In$_2$Ga$_2$As$_3$P [Fmm2] was studied in PET-OMAD-S (machine-learned potential), where its cell volume (32 atoms) equals 790.0 Å³.
Within HSEsol, LiCuIn$_2$Te$_4$ [I$\bar{4}$] is found to have a cell volume of 490.1 Å³, a number of atoms in the cell of 16 and a volume per atom of 30.63 Å³.
Within GFN1-xTB (tight binding), NbSi$_3$C$_2$Ge$_2$ [P3m1] is found to have a cell volume of 122.5 Å³ and a number of atoms in the cell of 8.
LiMn$_2$N$_2$ [P6$_3$/mmc] was studied in DFT-r2SCAN, where its cell volume equals 103.9 Å³ and its number of atoms in the cell equals 10.
K$_2$OsSnH$_6$ [Fm$\bar{3}$m] was studied in DFT-r2SCAN, where its cell volume (Z = 4) equals 510.4 Å³.
Ca$_2$N$_2$Se [C2/c] was studied in PET-MAD-S 1.6 (machine-learned potential), where its cell volume (Z = 4) equals 375.3 Å³.
CuMnSe$_2$ [R$\bar{3}$m] was studied in DFT-PBE, where its cell volume (hexagonal axes, 12 atoms) equals 217.2 Å³.
Sc$_6$PdBi$_2$ [P$\bar{6}$2m] was studied in DFT-r2SCAN, where its cell volume equals 211.6 Å³ and its number of formula units Z equals 1.
Ta4Mo3 [P6/mmm] was studied in DFT (LDA), where its cell volume equals 117.2 Å³ and its number of formula units Z equals 1.
Within DFT-r2SCAN, RbCd(CO$_3$)F [P$\bar{6}$c2] is found to have a cell volume of 214.1 Å³ and a number of atoms in the cell of 14.
Within DFT-r2SCAN, ScV$_2$Os [Fm$\bar{3}$m] is found to have a cell volume (Z = 4) of 244.8 Å³ and a volume per atom of 15.30 Å³.
Within DFT-r2SCAN, La$_2$MnCd$_2$P$_4$ [P2$_1$/m] is found to have a cell volume of 869.0 Å³ and a number of formula units Z of 4.
Within r²SCAN+rVV10, Y$_2$O$_2$(O$_2$) [C2/m] is found to have a cell volume (Z = 2) of 153.2 Å³.
Within r²SCAN+rVV10, KOH·2H2O [Pmm2] is found to have a cell volume (9 atoms) of 76.23 Å³.
MnNiIr2 [I4/mmm] was studied in DFT-r2SCAN, where its cell volume (8 atoms) equals 104.4 Å³.
Within DFT-PBE, hcp Mg [P6$_3$/mmc] is found to have a cell volume of 45.74 Å³ and a number of atoms in the cell of 2.
Within vdW-DF3-opt2, GeAsF$_5$ [P1] is found to have a cell volume (14 atoms) of 224.0 Å³.
Ca$_3$Mg [Pm$\bar{3}$m] was studied in DFT-PBE, where its cell volume equals 145.8 Å³ and its number of formula units Z equals 1.
GaAl3As2PSb [Pm] was studied in DFT-r2SCAN, where its cell volume (8 atoms) equals 190.4 Å³.
Within optB86b-vdW, MnP-type NiSi [Pnma] is found to have a cell volume of 96.72 Å³, a number of atoms in the cell of 8 and a volume per atom of 12.09 Å³.
Within PET-OMAD-S (machine-learned potential), cubic SrSnO$_3$ is found to have a cell volume (Z = 1) of 66.86 Å³.
Ce$_{15}$B$_8$N$_{25}$ [R$\bar{3}$c] was studied in PBE0, where its cell volume (hexagonal axes, 288 atoms) equals 3692 Å³.
Zr$_3$Si [P4$_2$/n] was studied in DFT-r2SCAN, where its cell volume (32 atoms) equals 661.8 Å³.
Within DFT-HSE06, CuHg$_2$BSe$_2$S$_2$ [Pmn2$_1$] is found to have a cell volume (Z = 2) of 336.9 Å³.
Cd3ZnO4 [Pm] was studied in SOGGA11, where its cell volume (8 atoms) equals 129.1 Å³.
Within DFT-r2SCAN, YRuSn [P$\bar{6}$2m] is found to have a cell volume of 188.6 Å³ and a number of formula units Z of 3.
Within DFT (LDA), rock-salt HfN [Fm-3m] is found to have a cell volume of 89.04 Å³ and a number of atoms in the cell of 8.
Within DFT-PBE, hexagonal ZnSe is found to have a cell volume of 94.63 Å³ and a number of formula units Z of 2.
Within DFT-HSE06, TiAlNb$_2$O$_8$ [C222] is found to have a cell volume (Z = 2) of 281.7 Å³.
AcI$_2$ [I4/mmm] was studied in rev-vdW-DF2, where its cell volume (Z = 2) equals 228.1 Å³ and its volume per atom equals 38.01 Å³.
RbAgNiF$_5$ [Imma] was studied in PBE+U, where its cell volume (32 atoms) equals 531.8 Å³.
Within DFT-PBEsol, Ta$_2$Mo$_3$ [I4/mmm] is found to have a cell volume (Z = 2) of 161.1 Å³ and a volume per atom of 16.11 Å³.